## YRh4Ga2Al [R-3m, #166]
HSE results
remark: doubtful: it includes the strain energy of another functional's geometry
ΔH_f: -1.1 eV per atom

## K3V5O14 [P31m, #157]
r²SCAN results
ΔH_f: -2.5 eV per atom

## Zn2Cr3O8 [P-1, #2]
r²SCAN+U results
ΔH_f: -1.9 eV per atom

## W2Si3Ge [Amm2, #38]
GGA-PBEsol results
ΔH_f: -0.1 eV per atom

## normal spinel MgAl2O4
r²SCAN+D3 results
ΔH_f: -3.3 eV per atom
observed: formation enthalpy = -2299.3 kJ/mol (spinel, 298 K)

## In4NP2As [Cm]
optB88-vdW results
remark: doubtful: it includes the strain energy of another functional's geometry
ΔH_f: -0.1 eV per atom

## SnNbO3F [Pna21]
HSE results
ΔH_f: -2.4 eV per atom

## Zr3TiSb4 [P-6m2], P-6m2 order with 50% unlike pairs
GGA-PBEsol results
ΔH_f: -0.6 eV per atom

## MgZrFeGe2 [C2/m]
MACE-MPA-0 (machine-learned potential) results
ΔH_f: -0.4 eV per atom

## Cu2Zn0.75Fe0.25SnS4 [I-42m], random alloy
r²SCAN results
ΔH_f: -0.5 eV per atom

## Dy4Zr3O12 [P-1]
r²SCAN results
ΔH_f: -3.9 eV per atom

## Cs2MnNbSe4 [Fddd, #70]
r²SCAN+rVV10 results
ΔH_f: -1.2 eV per atom